With r²SCAN, we obtain for F2IKO2 (space group P-4) a unit-cell volume of 429.4 Å³ and a number of atoms in the cell of 24.
Calculations on Br5Fr2NbSe (space group I4mm) with r²SCAN yield a unit-cell volume (18 atoms) of 667.3 Å³.
Calculations on CrOsRu4V6 (space group Immm) with r2SCAN+rVV10 yield a unit-cell volume (24 atoms) of 313.3 Å³ and a volume per atom of 13.05 Å³.
With r²SCAN, we obtain for BaScIrO6 (space group P312) a unit-cell volume (9 atoms) of 140.6 Å³.
With SevenNet-l3i5 (machine-learned potential), we obtain for Na3Bi2 (space group C2/c) a unit-cell volume (Z = 4) of 634.6 Å³ and a volume per atom of 31.73 Å³.
Calculations on KLaNb2O6 (space group I-42m) with SevenNet-l3i5 (machine-learned potential) yield a unit-cell volume (Z = 2) of 268.4 Å³.
With PET-OMat-S (machine-learned potential), we obtain for NbNiRh (space group P6_3/mmc) a unit-cell volume of 85.55 Å³ and a number of atoms in the cell of 6.
With PET-OMat-S (machine-learned potential), we obtain for Au2BaGaMg (space group I-4m2) a unit-cell volume (10 atoms) of 247.4 Å³ and a volume per atom of 24.74 Å³.
Calculations on LuTl3 (space group I4/mmm) with r²SCAN yield a unit-cell volume of 209.4 Å³, a number of atoms in the cell of 8 and a volume per atom of 26.17 Å³.
With SevenNet-l3i5 (machine-learned potential), we obtain for Hf3N4TiZr8 (space group C2/m) a unit-cell volume of 570.5 Å³, a number of atoms in the cell of 32 and a volume per atom of 17.83 Å³.
Calculations on Ca2CdCl6 (space group C2/m) with r2SCAN+rVV10 yield a unit-cell volume (Z = 2) of 479.0 Å³.
With revPBE, we obtain for In2Tl (space group P6/mmm) a unit-cell volume (3 atoms) of 89.99 Å³.
With r²SCAN, we obtain for AlBAs2 (space group I-42d) a unit-cell volume of 286.7 Å³ and a number of atoms in the cell of 16.
With PET-OMAD-S (machine-learned potential), we obtain for Cl6CsMg2Rb (space group P-6m2) a unit-cell volume of 268.9 Å³, a number of atoms in the cell of 10 and a volume per atom of 26.89 Å³.
With r2SCAN+rVV10, we obtain for Au7Ge (space group Fm-3m) a unit-cell volume (32 atoms) of 558.9 Å³.
Calculations on Na6OS8Si3 (space group P2_1/c) with revPBE+D3 yield a unit-cell volume of 1480 Å³, a number of formula units Z of 4 and a volume per atom of 20.55 Å³.
With r²SCAN, we obtain for AlIr3 (space group I4/mcm) a unit-cell volume (Z = 4) of 225.3 Å³.
With HSE, we obtain for BaFMnP (space group P4/nmm) a unit-cell volume (8 atoms) of 169.4 Å³.
With GGA-PBEsol, we obtain for TaSi (space group P213) a unit-cell volume of 124.5 Å³ and a number of formula units Z of 4.
Calculations on Ag2MgSe2SnTe2 (space group Fmm2) with SevenNet-l3i5 (machine-learned potential) yield a unit-cell volume of 1003 Å³, a number of atoms in the cell of 32 and a volume per atom of 31.34 Å³.
Calculations on Cd2HgS2Te (space group Imm2) with r²SCAN yield a unit-cell volume of 342.0 Å³ and a number of atoms in the cell of 12.
Calculations on cubic CdCl3Cs with GGA-PBEsol yield a unit-cell volume of 141.3 Å³, a number of atoms in the cell of 5 and a volume per atom of 28.26 Å³.
With r2SCAN+rVV10, we obtain for Cl4InMoO (space group C2) a unit-cell volume of 327.4 Å³ and a number of atoms in the cell of 14.
With MACE-MPA-0 (machine-learned potential), we obtain for O3SrZr (space group Cmcm) a unit-cell volume of 576.2 Å³, a number of formula units Z of 8 and a volume per atom of 14.41 Å³.